{"formula": "Mg4SnGe", "sg": "R-3m", "xc": "r2SCAN", "remark": "without LO-TO splitting", "highest optical phonon frequency at Γ [cm^-1]": 273}
{"formula": "CaHfGeO₅", "sg": "C2/c, No. 15", "case": "hole carriers", "xc": "HSE06 + spin-orbit coupling", "peak thermoelectric power factor per relaxation time at 300 K [×10¹⁰ W/(m K² s)]": 27, "peak thermoelectric power factor per relaxation time at 600 K [×10¹⁰ W/(m K² s)]": 40, "peak thermoelectric power factor per relaxation time at 900 K [×10¹⁰ W/(m K² s)]": 43}
{"formula": "Mg₄RhCu", "sg": "I422, No. 97", "case": "[110]–[001] shear strain: +6.75%", "xc": "r2SCAN", "lowest zone-center optical phonon frequency (negative if imaginary) [cm^-1]": 97.42}
{"formula": "Cu₂SbTe", "sg": "P6̄m2, No. 187", "xc": "r2SCAN", "remark": "metallic, and in good metals electrons carry most of the heat", "electronic thermal conductivity LσT at 300 K (Wiedemann–Franz) [W/m-K]": 49, "Pugh's ductility index (B/G)": 3.30, "longitudinal wave velocity [km s⁻¹]": 3.90, "transverse sound velocity [km s⁻¹]": 1.81, "average sound velocity [km s⁻¹]": 2.04, "T_Debye [K]": 224, "κph,min [W/m-K]": 0.57}
{"formula": "amorphous Y₄₀O₆₀", "case": "yttrium-site palladium (Pd(Y))", "xc": "HSE06", "remark": "this method missed its lab check; a learned potential made the glass; only 3 of 6 sites gave a value", "standard deviation of the vertical 0 → +1 trap level above the valence band edge, taken over sites [eV]": 0.45}
{"formula": "Cu₂ZnSiTeS₃", "sg": "Cm, No. 8", "xc": "r2SCAN", "ΔHf [eV atom⁻¹]": -0.52}
{"formula": "chalcopyrite cadmium silicon diarsenide", "xc": "HSE06 + spin-orbit coupling", "intrinsic σ/τ at 900 K [×10¹⁸ per Ω m s]": 0.00048}
{"formula": "orthorhombic dicobalt silicide", "xc": "PBEsol+DMFT at 600 K with a fixed double counting", "DMFT magnetic-ion character of the band-edge states (lesser of the two edge values, 0 if there is no gap or a broad band defines it) [%]": 0.00}
{"formula": "Ag₂AlBS₄", "sg": "I4̄, No. 82", "xc": "PET-OMat-S (machine-learned potential)", "lowest zone-center optical phonon frequency (negative if imaginary) [cm^-1]": 33.88, "mean κ_lat (T = 300 K) [W/m-K]": 1.160, "κL perpendicular to c at 300 K [W/m-K]": 1.168, "lattice thermal conductivity in the c direction at 300 K [W/m-K]": 1.145, "orientation-averaged phonon thermal conductivity at 300 K for isotopically pure material [W/m-K]": 1.171}
{"formula": "NaAgSbBr₆", "sg": "P312, No. 149", "xc": "r2SCAN+rVV10", "Ag 4d electron count per atom (filled states)": 9.9, "Ag 4d-band center vs. EF (occupied states) [eV]": -2.13, "Sb 5s electron count per atom (filled states)": 1.7, "Sb 5s-band center vs. EF (occupied states) [eV]": -8.89, "Sb 5p electron count per atom (filled states)": 2.2, "Br 4p electron count per atom (filled states)": 5.4}
{"formula": "NbVSi", "sg": "Pnma, No. 62", "xc": "r2SCAN", "free-carrier plasma frequency [eV]": 3.12, "root-mean-square Fermi velocity [×10⁵ m/s]": 3.83, "product of resistivity and mean free path [×10⁻¹⁶ Ω m²]": 20.1, "minimum unscreened plasma frequency [eV]": 2.70, "ωp,max [eV]": 3.41, "ρ × λ (best axis) [×10⁻¹⁶ Ω m²]": 16.9}
{"formula": "ZrCu₃NiGa", "sg": "R3m, No. 160", "xc": "r2SCAN", "electronic density of states near the Fermi level (within about 0.4 eV) [states/eV per atom]": 0.349, "ω_max(Γ) of the simulation cell [cm^-1]": 356.2}